Calculated properties

CuPd$_{5}$Co$_{2}$ (I4/mmm) by DFT-r2SCAN -> volume 13.9 Å³/atom
RuCo$_{3}$Sc$_{4}$ (P4/mmm) by r²SCAN+DMFT at 600 K with a fixed double counting -> DMFT luminous transmittance of a 10 nm thick metallic film 32 %, PM-phase bandgap E$_{g}$ in the DMFT calculation of optical spectra 0.0 eV, DMFT optical conductivity integrated up to 0.5 eV, normalized to the band-structure value 92 %, α(5000 nm) from DMFT 37.1 per μm, DMFT reflectance at 5000 nm 90 %, DMFT solar absorptance of a flat surface 43.1 %
cubic LaS(100)/orthorhombic In$_{4}$Se$_{3}$(010) contact by r²SCAN+rVV10 with HSE06 band edges (remark: this method failed a lab check: a barrier's change between two metals on one substrate) -> Φ$_{Bn}$ -0.217 eV, Φ$_{Bp}$ 0.840 eV
InTa$_{3}$B$_{2}$ (P6$_{3}$/mmc), Hf dopant on a Ta site (Hf$_{\mathrm{Ta}}$) (3-fold site), 1 out of 18 by DFT-r2SCAN -> a-axis length 3.281 angstrom, cell length c 19.44 angstrom, mean distance between the dopant and its 3 nearest neighbours 2.285 angstrom, relative change in mean atomic volume 0.728 %
junction between AlN and GaN, pseudomorphic on Al$_{0.625}$Ga$_{0.375}$N(0001) by HSE06 with spin–orbit coupling (remark: this method failed a lab check: barrier for holes) -> valence band step from GaN to AlN -0.740 eV; vs experiment: the interface of GaN with AlN: valence band offset = 0.8 eV (in size, (0001) face)
InGeS$_{3}$ (P$\bar{3}$1m), neutral S vacancy (V$_{\mathrm{S}}$), under sulfur-rich conditions by HSE06+D3 -> E$_{f}$ 1.75 eV
Ca2Ti3O8 (C2/m) by DFT-r2SCAN -> mean Bader charge on calcium atoms 1.63 e, mean Bader charge on titanium atoms 2.32 e, mean Bader charge on oxygen atoms -1.28 e
BaRh2In5 (Immm), (010) surface, 19.5 Å film by DFT-HSE06 -> mean density of states in a window of roughly ±0.2 eV centred on E$_{F}$ 0.429 states/eV per atom